Calculated properties

Formula  Space group  Case  Method  Remark  Surface IP [eV]
(11-20)-oriented trigonal GaRbPH surface  P3m1  7.9 Å film  DFT (LDA)  -  3.7
(010)-oriented orthorhombic AuLaBaTe3 surface  Cmcm  Ba termination above 2 Te, from the bulk band edges  r2SCAN+rVV10  -  3.1
(100)-oriented monoclinic BaCrP2O8 surface  C2/m  O termination above O, from the bulk band edges  DFT-r2SCAN  -  7.2
(11-20)-oriented hexagonal calcium zinc oxysulfide surface  P63mc  CaZnOS termination above CaZnOS, from the bulk band edges  DFT-HSE06  -  5.7
hexagonal ordered InSe0.5S0.5  P63mc  nanosheet, 1 layer  HISS  doubtful  7.1
(001)-oriented triclinic Ti2Ba5N6 surface  P-1  -  DFT-r2SCAN  -  1.4
(001)-oriented CaIrO3-type magnesium metagermanate surface  -  half a plane of MgO termination above O, from the bulk band edges  DFT-r2SCAN  -  9.8
Cd2TeS  I-42d  (001) surface, ending in half a plane of Cd over TeS, from the bulk band edges  r2SCAN+rVV10  -  5.5